Calculated properties

r²SCAN gives Mg3Ni8Y (No. 160) a nearest neighbours (Ni–Ni) of 2.39 Å, a nearest neighbours (Mg–Ni) of 2.73 Å and a nearest neighbours (Y–Ni) of 2.84 Å.

r2SCAN+rVV10 predicts that Cr2GeK2Se6 (No. 12) has a nearest neighbours (Cr–Se) of 2.53 Å, a nearest neighbours (Ge–Se) of 2.56 Å and a nearest neighbours (K–Se) of 3.24 Å.

r²SCAN predicts that Al4Mo2Sc (No. 139) has a nearest neighbours (Al–Al) of 2.59 Å, a nearest neighbours (Mo–Mo) of 2.65 Å and a nearest neighbours (Sc–Al) of 2.84 Å.

r2SCAN+rVV10 gives CdSbP (C2) a nearest neighbours (P–P) of 2.21 Å, a nearest neighbours (Sb–P) of 2.54 Å and a nearest neighbours (Cd–P) of 2.62 Å.

r²SCAN predicts that Ag2K3O4 (No. 63) has a nearest neighbours (Ag–O) of 2.01 Å and a nearest neighbours (K–O) of 2.62 Å.

r²SCAN gives HfLaPd6 (No. 123) a nearest neighbours (Hf–Pd) of 2.79 Å, a nearest neighbours (Pd–Pd) of 2.79 Å and a nearest neighbours (La–Pd) of 2.89 Å.

r2SCAN+rVV10 predicts that Ag3AuSb4Sr2 (No. 115) has a nearest neighbours (Ag–Sb) of 2.66 Å, a nearest neighbours (Au–Sb) of 2.81 Å and a nearest neighbours (Sr–Sb) of 3.51 Å.

r2SCAN+rVV10 predicts that C13H12ClN3O4 (C2/c) has a nearest neighbours (H–N) of 1.01 Å, a nearest neighbours (C–H) of 1.08 Å, a nearest neighbours (C–N) of 1.35 Å, a nearest neighbours (C–C) of 1.36 Å and a nearest neighbours (O–Cl) of 1.45 Å.

r²SCAN predicts that Fr3TeF8 (I-42m) has a nearest neighbours (Te–F) of 2.07 Å and a nearest neighbours (Fr–F) of 3.01 Å.

r2SCAN+U gives Fe2O7Tl2 (No. 166) a nearest neighbours (Fe–O) of 1.90 Å and a nearest neighbours (Tl–O) of 2.15 Å.

r²SCAN predicts that GaNi4P (No. 26) has a nearest neighbours (Ni–P) of 2.12 Å and a nearest neighbours (Ni–Ga) of 2.31 Å.

r2SCAN+U gives Sr3Ca5Mn4Fe4O24 (Cm) a nearest neighbours (Fe–O) of 1.86 Å, a nearest neighbours (Mn–O) of 1.88 Å, a nearest neighbours (Ca–O) of 2.36 Å and a nearest neighbours (Sr–O) of 2.47 Å.

r²SCAN gives CaP2Si (No. 122) a nearest neighbours (Si–P) of 2.24 Å and a nearest neighbours (Ca–P) of 2.90 Å.

r2SCAN+rVV10 gives BiCaSr (No. 129) a nearest neighbours (Ca–Bi) of 3.37 Å and a nearest neighbours (Sr–Bi) of 3.47 Å.

r2SCAN+rVV10 predicts that C11H20AuClN2 (C2/c) has a nearest neighbours (H–C) of 1.07 Å, a nearest neighbours (N–C) of 1.36 Å, a nearest neighbours (Au–C) of 1.98 Å and a nearest neighbours (Au–Cl) of 2.29 Å.

r²SCAN predicts that Gd2IrO2OsP2 (No. 115) has a nearest neighbours (Gd–O) of 2.28 Å, a nearest neighbours (Ir–P) of 2.34 Å and a nearest neighbours (Os–P) of 2.34 Å.